Calculated properties

| formula | symmetry | case | expt. | theory | remark | result |
|---|---|---|---|---|---|---|
| CuAu-ordered GaAlN2 | P-4m2 | - | - | PET-OMat-S (machine-learned potential) | - | ΔE_f -0.98 eV/atom |
| Ru2IrNi | P3m1 | - | - | DFT-PBEsol | - | Θ_D (elastic) 459.6 K |
| Zn2SSe | P-4m2 | -2% biaxial strain in the (001) plane | - | DFT-PBEsol | - | calculated min. direct gap 1.551 eV |
| LiAu(IO3)4 | P-1 | - | - | hybrid DFT (HSE06) | - | calculated electronic band gap 3.00 eV |
| ScCoP | Pnma | - | - | DFT (r2SCAN) | - | signed spin polarisation of the current (majority +, minority −) 20 %; min. plasma freq. over all directions 1.55 eV; max. eigenvalue of the ω_p tensor 1.79 eV; resistivity–MFP product 40.5 10⁻¹⁶ Ω m²; resistivity–mean free path product along the most favorable axis 35.2 10⁻¹⁶ Ω m²; resistivity × electron MFP, worst axis 45.7 10⁻¹⁶ Ω m² |
| CsCl-type RuAl | - | - | - | DFT-PBE | - | D(E) averaged from about 0.2 eV below to about 0.2 eV above E_F 0.774 states/eV per atom; mean carrier speed at the Fermi energy 5.665 10⁵ m/s; directionally averaged bare plasma frequency 7.852 eV; directionally averaged resistivity–mean free path product 5.540 10⁻¹⁶ Ω m² |
| AgYP2Se6 | P-31c | no spin | - | DFT (r2SCAN) | - | crystal density 4.52 g cm⁻³; cohesive energy per atom 3.57 eV/atom |
| Li2AlB4 | R-3m | - | - | DFT (r2SCAN) | - | average volume per atom 10.4 Å^3/atom |
| CaTe3 | Im-3m | - | - | r²SCAN+rVV10 | - | crystal density 5.40 g cm⁻³; decomposition energy ΔE_d (compound minus competing phases) 109 meV per atom; cohesive energy per atom 3.29 eV/atom; total density of states (TDOS) at E_F 0.31 per eV per atom |
| hawleyite (CdS) | - | +2% biaxial strain in the (111) plane, other dimensions held | - | DFT-PBEsol | - | mean nearest-neighbor separation 2.553 Å; shortest Cd–neighbor distance in the first coordination shell 2.553 Å; distance from cadmium to the furthest atom in its first coordination sphere 2.563 Å |
| Ga20In16N36:Sr (thickness 400 nm, background doping 3e16 cm⁻³) | - | - | - | HSE06 with charge correction, band edges from PBE+U corrected to HSE06 | - | level position in the gap, E_t − E_VBM 0.7887 eV |
| Ca3GeAs | Pm-3m | - | - | DFT-PBEsol | - | crystal density 2.785 g cm⁻³; mean nearest-neighbor separation 2.937 Å; a-axis lattice constant 5.425 Å; average nearest-neighbor distance at the 6-coordinate As site 2.713 Å |
| Ti4Nb3Ga | P4/mmm | - | - | DFT-PBE | - | K_0 132 GPa |
| As4S4 | C2/c | - | formation enthalpy = -31 kJ/mol for AsS (β, 298.15 K) | r²SCAN+D4 | - | ΔE_f -0.16 eV/atom |
| matlockite-type BiOBr | - | 2D sheet, 3 layers | - | r²SCAN+D3(BJ) | - | cleaving energy 0.32 J m⁻² |
| SiC (polytype 4H, dopant Al, dopant concentration 10^19.9/cm³, growth temp. 2000 °C, anion share 1) | - | - | - | r²SCAN | - | log10 hole carrier concentration (cm-3) 19.25; log10 of the compensating charge concentration in cm⁻³ 14.78; chemical-potential supersaturation -0.565 eV |
| gamma-MoC | P-6m2 | at 10 GPa | MoC (phase not stated) at ambient pressure: Debye temperature = 620 K | DFT-PBEsol | - | Θ_D (elastic) 843.6 K |
| dyscrasite (Ag3Sb) | Pmm2 | - | - | PBEsol with the coupling to phonons | - | Sommerfeld coefficient 4.29 mJ/(mol K²) |
| TiSi3C4 | P-4m2 | - | - | PBEsol on HSE06 bands+SOC | - | 300 K hole mobility μ_p, avg. over crystal directions 278.9 cm²/(V s); 300 K ab-plane hole mobility μ_h 246.8 cm²/(V s); out-of-plane (c-axis) hole mobility at room temperature 343.1 cm²/(V s); average hole mobility in the strained plane at room temperature 246.8 cm²/(V s); hole mobility perpendicular to the strained plane at room temperature 343.1 cm²/(V s) |
| AgInS2 | R-3m | - | - | DFT (r2SCAN) | - | ΔE_f -0.53 eV/atom |
| GaAl2PAs2 | P3m1 | - | - | DFT-PBEsol | - | calculated min. direct gap 1.325 eV |
| K2AgMgF6 | P4/mmm | - | - | DFT (r2SCAN) | - | maximum local magnetic moment 0.29 μ_B; J_s 0.00 T; energy by which FM order is favored over the best competing order -18 meV per magnetic atom |
| Th2SbN2 | I4/mmm | element: Sb | - | PBEsol, harmonic | - | PBEsol frequency of the lowest zone-center optical mode (imaginary given as negative) 68 cm-1; highest Γ-point phonon frequency without LO-TO splitting (PBEsol) 554 cm-1; PBEsol frequency of the softest cell-doubling mode (negative values denote imaginary modes) 27 cm-1; largest imaginary phonon frequency from PBEsol (shown as negative, 0 if none) -14 cm-1; PBEsol highest phonon frequency ω_max 657 cm-1 |
| WSSe | P-3m1 | 2D sheet, 3 layers | - | r²SCAN+D3(BJ) | doubtful | VBM depth below vacuum 5.39 eV |